crystal	space group	functional	result
trigonal HfNb2RuN4	P3m1	GGA-PBEsol	unit-cell volume 86.15 Å³; number of atoms in the cell 8
tetragonal CoF3	I4_1/amd	r2SCAN+U	unit cell volume 522.6 Å³; number of formula units Z 8
CuCo2(PO4)2	P21/c	r2SCAN+U	unit cell volume 320.6 Å³; number of formula units Z 2; volume per atom 12.33 Å³
tetragonal LaZn4	I4/mmm	GGA-PBE	conventional cell volume 198.8 Å³; number of atoms in the cell 10; volume per atom 19.88 Å³
monoclinic CsKMnAs2O6	P2_1	r2SCAN+U	conventional cell volume (Z = 2) 428.3 Å³
trigonal PtCu3Ag2	P-3m1	r²SCAN	unit cell volume (6 atoms) 85.07 Å³
orthorhombic Ca2BiVO6	Cmc2_1	r2SCAN+rVV10	unit cell volume 577.6 Å³; number of atoms in the cell 40; volume per atom 14.44 Å³
Mo5TeO16	Pma2	r²SCAN	volume of the unit cell (44 atoms) 599.3 Å³
hexagonal BaGaGe	P6_3/mmc	r²SCAN	volume of the unit cell (12 atoms) 334.4 Å³; volume per atom 27.87 Å³
tetragonal Cd3BeSe4	I-42m	HSE06+D3	unit-cell volume 388.5 Å³; number of atoms in the cell 16
rhombohedral LiAgO	R3m	r²SCAN	cell volume V (hexagonal axes) 427.4 Å³; number of atoms in the cell 36; volume per atom 11.87 Å³
K2RuOsO6	Fm-3m	r²SCAN	unit cell volume (Z = 4) 469.2 Å³